| Formula | Space group | System | Method | Remark | Result |
|---|---|---|---|---|---|
| AlGa2NAs2 | No. 44 | +2.25% uniaxial deformation along [100] | M08-SO | - | theoretical electronic band gap 2.7 eV |
| VSn | I4/mmm | (110) surface, 9.0 Å film | DFT (PBEsol) | - | vacuum work function 4.4 eV |
| non-crystalline 75SnO2·13.1Ga2O3·11.9Al2O3 | - | - | r2SCAN+rVV10 | a learned potential made the glass | isochoric specific heat capacity from harmonic phonons at 100 K 0.164 kJ/(kg K); isochoric specific heat capacity from harmonic phonons at 150 K 0.254 kJ/(kg K); isochoric specific heat capacity from harmonic phonons at 200 K 0.327 kJ/(kg K); isochoric specific heat capacity from harmonic phonons at 250 K 0.383 kJ/(kg K); isochoric specific heat capacity from harmonic phonons at 300 K 0.425 kJ/(kg K); isochoric specific heat capacity from harmonic phonons at 400 K 0.480 kJ/(kg K) |
| non-crystalline Ag11Sb33Te17S39 | - | - | r2SCAN+rVV10 | a learned potential made the glass | isochoric specific heat capacity from harmonic phonons at 500 K 0.284 kJ/(kg K); isochoric specific heat capacity from harmonic phonons at 600 K 0.285 kJ/(kg K) |
| ZnO (zinc(II) oxide) | - | S-Al pair (S(O)–Al(Zn)) | HSE06 hybrid DFT | - | Eb for (Al(Zn)-S(O))^{+1} from Al(Zn)^{+1} + S(O)^{0} (positive = bound) -0.50 eV |
| NiHfTe4 | No. 164 | - | r2SCAN+rVV10 | - | density 7.78 g/cc; formation energy with respect to competing phases 31 meV per atom; atomization energy per atom 4.18 eV/atom; D(EF) 0.34 per eV per atom |
| Sr2Os3B5 | C2 | - | r2SCAN meta-GGA | - | ⟨q_Bader⟩(Sr) 1.37 e; ⟨q_Bader⟩(Os) -0.42 e; ⟨q_Bader⟩(B) -0.29 e |
| RbAmO2(CO3) | No. 194 | - | r2SCAN meta-GGA | - | energy separation to the next valence band of the same spin 0.90 eV |
| Sr3P6O6N8 | P-3 | electrons | HSE06 with spin–orbit coupling | - | maximum S²σ/τ at 300 K 5.3 ×10¹⁰ W/(m K² s); maximum S²σ/τ at 600 K 13 ×10¹⁰ W/(m K² s); maximum S²σ/τ at 900 K 19 ×10¹⁰ W/(m K² s) |
| OsSb2 (osmium diantimonide) | No. 58 | - | r2SCAN shifted to the HSE06 gap | - | long-wavelength refractive index 4.02; high-frequency dielectric constant 16.1; real refractive index (589 nm) 4.44; double refraction at long wavelengths 0.584; 589 nm birefringence 0.564; threshold energy for direct absorption of 1 per micrometer 1.44 eV |
| Rb3SbAt | C2/m | - | r2SCAN+rVV10 | - | mean Bader atomic volume of rubidium 30.9 Å^3; mean Bader atomic volume of antimony 58.9 Å^3; mean Bader atomic volume of astatine 69.2 Å^3 |
| Sc2Co2Ge | C2/c | - | r2SCAN meta-GGA | - | second-order elastic constant C44 46.9 GPa; second-order elastic constant C55 55.3 GPa; second-order elastic constant C66 63.9 GPa; second-order elastic constant C15 -20.1 GPa; second-order elastic constant C25 9.0 GPa; second-order elastic constant C35 -8.0 GPa |
| YMgInS4 | No. 74 | - | r2SCAN meta-GGA | - | specific heat at constant volume at 298 K 0.448 kJ/(kg K) |
| C14H14Mn2N2O16P2 | No. 2 | - | r2SCAN+rVV10 | - | energy above the convex hull 143 meV per atom; atomization energy per atom 5.14 eV/atom; density 2.17 g/cc |
| LaIr2Al3 | P6/mmm | - | DFT (PBEsol) | - | bulk modulus 144 GPa |
| SrCu3 | No. 194 | - | r2SCAN meta-GGA | - | imaginary part of the interband dielectric function at 3 eV 4.9; imaginary part of the interband dielectric function at 5 eV 2.8 |